SrCaMgSbP (space group Cmc21) | r²SCAN and r²SCAN+rVV10 | n (E ∥ a) 2.822 | n_b 2.771 | n (E ∥ c) 2.848
Al4SnO7 (space group Pmn21) | r2SCAN meta-GGA | n (E ∥ a) 1.761 | n_b 1.758 | n (E ∥ c) 1.713
BaGe6N8 (space group Imm2) | r2SCAN meta-GGA | n (E ∥ a) 2.234 | n_b 2.299 | n (E ∥ c) 2.258